Ni-Pt-B glass (22 at.% Pt and 17 at.% B, balance Ni) was studied in DFT-r2SCAN (remark: a learned potential made the glass; this method failed its lab check), where its κ_total(600 K) equals 18.0 W m-1 K-1.
Mo-Al-Y-Zr glass (23 at.% Al, 20 at.% Y and 17 at.% Zr, balance Mo) was studied in DFT-r2SCAN (remark: a learned potential made the glass; this method failed its lab check), where its κ_total(100 K) equals 1.76 W m-1 K-1, its κ_total(150 K) equals 2.51 W m-1 K-1, its κ_total(200 K) equals 3.22 W m-1 K-1, its κ_total(250 K) equals 3.93 W m-1 K-1, its κ_total(400 K) equals 6.05 W m-1 K-1 and its κ_total(500 K) equals 7.46 W m-1 K-1.